{"formula": "fcc Cu (110)/orthorhombic BaSiN2 (010) contact, fit 2", "xc": "r2SCAN+rVV10 with HSE06 band edges", "remark": "this method failed a lab check: a barrier's change between two metals on one substrate", "barrier height Φ_Bn [eV]": 2.46, "barrier height Φ_Bp [eV]": 1.68}
{"formula": "IrGe contact on AlN (0001)", "xc": "r2SCAN with HSE06 band edges", "remark": "this method failed its lab check", "barrier height Φ_Bn [eV]": 2.92, "barrier height Φ_Bp [eV]": 2.69}
{"formula": "ZrB2 contact on AlGaSb2 (110)", "xc": "r2SCAN with HSE06 band edges", "remark": "this method failed a lab check: a barrier's change between two contacts on one III–V crystal; this method failed a lab check: a barrier's change between two nitrides or other such compounds on Si or Ge", "barrier height Φ_Bn [eV]": 0.484, "barrier height Φ_Bp [eV]": 0.364}
{"formula": "α-Pt2Si (101)/orthorhombic BeSiN2 (010) contact", "xc": "r2SCAN+rVV10 with HSE06 band edges", "remark": "this method failed a lab check: a barrier's change between two metals on one substrate", "barrier height Φ_Bn [eV]": 3.94, "barrier height Φ_Bp [eV]": 2.56}